Simulation summary

| formula | symmetry | case | theory | result |
|---|---|---|---|---|
| Co7Mn | P-6m2 | - | PBEsol+DMFT | electronic heat capacity coefficient 87.44 mJ/(mol K²) |
| Cr4FeLiO8 | F-43m | - | r²SCAN+U | phonon entropy at 50 K 6 J/(mol K); phonon entropy at 100 K 28 J/(mol K); phonon entropy at 200 K 109 J/(mol K); phonon entropy at 298 K 195 J/(mol K); phonon entropy at 600 K 398 J/(mol K); phonon entropy at 1000 K 566 J/(mol K) |
| ordered RuGa0.25Al0.75 | Pmmm | - | r²SCAN | E_hull 1 meV per atom; E_coh 5.47 eV per atom; DOS(EF) 0.78 per eV per atom; bare Sommerfeld coefficient 3.70 mJ/(mol K²); density 8.65 g cm⁻³ |
| Ba2BiGa3In4 | P-4m2 | - | r²SCAN | E_hull 80 meV per atom; E_coh 2.89 eV per atom; DOS(EF) 0.32 per eV per atom; bare Sommerfeld coefficient 7.5 mJ/(mol K²); density 6.70 g cm⁻³; formation energy with SOC -0.437 eV per atom |
| LaPtSn3 | P21/m | - | r²SCAN | E_hull 63 meV per atom; E_coh 4.58 eV per atom; DOS(EF) 0.33 per eV per atom; bare Sommerfeld coefficient 3.95 mJ/(mol K²); density 8.95 g cm⁻³; formation energy with SOC -0.685 eV per atom |
| K4Pu3S8Th | R-3m | - | r²SCAN+rVV10 | E_hull 9 meV per atom; E_coh 4.85 eV per atom; DOS(EF) 0.58 per eV per atom; bare Sommerfeld coefficient 21.8 mJ/(mol K²); density 5.26 g cm⁻³; formation energy with SOC -1.971 eV per atom |
| AuMnPdZn | I-4m2 | - | r²SCAN | E_hull 64 meV per atom; E_coh 3.46 eV per atom; DOS(EF) 0.41 per eV per atom; bare Sommerfeld coefficient 3.88 mJ/(mol K²); density 11.66 g cm⁻³; formation energy with SOC -0.418 eV per atom |
| C2NZr3 | P-3m1 | - | r²SCAN, harmonic | high-to-low edge ratio of the lowest-lying vibrational band gap at the r2SCAN level (1 if no gap opens) 1.16; r2SCAN ZPE 67.3 meV per atom; r2SCAN phonon entropy Sph(298 K) 105.0 J/(mol K) |
| Nb5Ru6Sn | Immm | - | r²SCAN | E_hull 48 meV per atom; E_coh 6.38 eV per atom; DOS(EF) 0.84 per eV per atom; bare Sommerfeld coefficient 23.8 mJ/(mol K²); density 10.38 g cm⁻³; formation energy with SOC -0.280 eV per atom |
| Co2ZnZr | I4/mmm | on the lattice of VCo2Zn | PBEsol+DMFT | electronic heat capacity coefficient 3.016 mJ/(mol K²) |
| GdNiZn | P-62m | - | r²SCAN | E_hull 6 meV per atom; E_coh 3.76 eV per atom; DOS(EF) 0.69 per eV per atom; bare Sommerfeld coefficient 4.86 mJ/(mol K²); density 8.71 g cm⁻³ |
| Ba2Mn2OSe2F2 | I4/mmm | - | r²SCAN | CV at 50 K 72.0 J/(mol K); CV at 100 K 144.0 J/(mol K); CV at 200 K 195.3 J/(mol K); CV at 298 K 209.7 J/(mol K); CV at 600 K 220.5 J/(mol K); CV at 1000 K 223.2 J/(mol K) |
| Pu3Ga4Al7 | C2/m | - | r²SCAN | E_hull 0.0 meV per atom; E_coh 3.72 eV per atom; DOS(EF) 0.54 per eV per atom; bare Sommerfeld coefficient 17.9 mJ/(mol K²); density 7.52 g cm⁻³; formation energy with SOC -0.405 eV per atom |
| CaIn4Mg2Sr | R-3m | - | r²SCAN | E_hull 87 meV per atom; E_coh 2.49 eV per atom; DOS(EF) 0.33 per eV per atom; bare Sommerfeld coefficient 6.32 mJ/(mol K²); density 4.66 g cm⁻³ |
| Au3Ga7Yb | R-3c | - | r²SCAN | E_hull 8 meV per atom; E_coh 3.30 eV per atom; DOS(EF) 0.47 per eV per atom; bare Sommerfeld coefficient 12.1 mJ/(mol K²); density 10.34 g cm⁻³; formation energy with SOC -0.403 eV per atom |
| MoTe2 | P63mc | - | PBEsol+DMFT | electronic heat capacity coefficient 1.659 mJ/(mol K²) |
| Mo3NPd2 | P4_132 | - | r²SCAN | CV at 50 K 27.0 J/(mol K); CV at 100 K 76.2 J/(mol K); CV at 200 K 117.6 J/(mol K); CV at 298 K 132.6 J/(mol K); CV at 600 K 144.6 J/(mol K); CV at 1000 K 147.6 J/(mol K) |
| CaIn9Rh2 | P6/mmm | - | r²SCAN | E_hull 54 meV per atom; E_coh 3.24 eV per atom; DOS(EF) 0.31 per eV per atom; bare Sommerfeld coefficient 8.9 mJ/(mol K²); density 7.43 g cm⁻³ |
| CaO5Ti2 | Pmmn | - | r²SCAN | CV at 50 K 16.0 J/(mol K); CV at 100 K 56.8 J/(mol K); CV at 200 K 116.0 J/(mol K); CV at 298 K 148.0 J/(mol K); CV at 600 K 182.4 J/(mol K); CV at 1000 K 192.8 J/(mol K) |
| HfPbS4Tl2 | C2/c | - | r²SCAN+rVV10 | phonon entropy at 50 K 73.6 J/(mol K); phonon entropy at 100 K 153.6 J/(mol K); phonon entropy at 200 K 265.6 J/(mol K); phonon entropy at 298 K 340.0 J/(mol K); phonon entropy at 600 K 475.2 J/(mol K); phonon entropy at 1000 K 576.8 J/(mol K) |
| GePtSiTi | P4mm | - | PBEsol+DMFT | electronic heat capacity coefficient 7.556 mJ/(mol K²) |
| Sr3PaPu2N6 | C2/m | - | r²SCAN | E_hull 12 meV per atom; E_coh 5.35 eV per atom; DOS(EF) 0.42 per eV per atom; bare Sommerfeld coefficient 11.9 mJ/(mol K²); density 8.77 g cm⁻³; formation energy with SOC -1.461 eV per atom |
| Na2HfSi2O7 | P-1 | - | r²SCAN | CV at 50 K 35 J/(mol K); CV at 100 K 94 J/(mol K); CV at 200 K 169 J/(mol K); CV at 298 K 211 J/(mol K); CV at 600 K 266 J/(mol K); CV at 1000 K 286 J/(mol K) |
| Ba3GeIn2Si | Imm2 | - | r²SCAN | E_hull 47 meV per atom; E_coh 3.37 eV per atom; DOS(EF) 0.37 per eV per atom; bare Sommerfeld coefficient 6.16 mJ/(mol K²); density 5.12 g cm⁻³ |